Computed values

- Li2BiCO7P (P2_1): HSE06 computed direct band gap 5.38 eV, computed Eg^SOC 4.31 eV, computed spin-orbit-corrected direct band-gap energy 4.36 eV
- UH2Br2 (C2/m): HSE06 computed direct band gap 2.71 eV